DFT results

r2SCAN+rVV10 run on WSeS in P-3m1 finished: constant-volume heat capacity at 50 K = 12.6 J/(mol K), constant-volume heat capacity at 100 K = 34.2 J/(mol K), constant-volume heat capacity at 200 K = 57.9 J/(mol K), constant-volume heat capacity at 298 K = 66.3 J/(mol K), constant-volume heat capacity at 600 K = 72.6 J/(mol K), constant-volume heat capacity at 1000 K = 74.1 J/(mol K)
r²SCAN run on intermetallic VWPd6 in P-6m2 finished: E_hull = 49 meV/atom, atomization energy per atom = 4.79 eV per atom, DOS at E_F = 0.51 per eV per atom, bare Sommerfeld coefficient = 9.60 mJ/(mol K²), mass per unit volume = 12.32 g/cm^3, ΔE_f with SOC = -0.131 eV per atom
r2SCAN+rVV10, harmonic run on AgCuGa2Te2Se2 in C2 finished: maximum phonon wavenumber at the r2SCAN level = 243 cm-1, S_vib(298 K, r2SCAN) = 324.0 J/(mol K), max. imag. phonon freq. (r2SCAN, listed as negative, 0 if none) = 0 cm-1, tellurium phonon band centre ω_av (r2SCAN) = 121 cm-1, mean force constant of Te (r2SCAN) = 137 N/m
r²SCAN run on alpha-Ta5Si3 in I4/mcm finished: specific heat capacity at 300 K = 0.182 J/(g K), molar electronic heat capacity C_e = 1.6 J/(mol K)
r2SCAN, harmonic, at constant volume run on LiSi3N4 in Cmc21 finished: molar heat capacity at constant volume at 298 K (harmonic, r²SCAN) = 115.2 J/(mol K)
r²SCAN run on La2NiPt3P4 (lanthanum nickel platinum phosphide) in P-4m2 finished: E_hull = 95 meV/atom, atomization energy per atom = 5.42 eV per atom, DOS at E_F = 0.31 per eV per atom, bare Sommerfeld coefficient = 7.3 mJ/(mol K²), mass per unit volume = 9.91 g/cm^3, ΔE_f with SOC = -1.105 eV per atom
r²SCAN run on InNbO4 (indium niobium oxide) in Pnc2 finished: phonon entropy S_ph(50 K) = 6.0 J/(mol K), phonon entropy S_ph(100 K) = 25.8 J/(mol K), phonon entropy S_ph(200 K) = 72.6 J/(mol K), phonon entropy S_ph(298 K) = 113.4 J/(mol K), phonon entropy S_ph(600 K) = 202.8 J/(mol K), phonon entropy S_ph(1000 K) = 275.4 J/(mol K)
r²SCAN run on Sr2PdPtSn4 in Amm2 finished: E_hull = 17 meV/atom, atomization energy per atom = 4.05 eV per atom, DOS at E_F = 0.32 per eV per atom, bare Sommerfeld coefficient = 5.92 mJ/(mol K²), mass per unit volume = 7.79 g/cm^3, ΔE_f with SOC = -0.736 eV per atom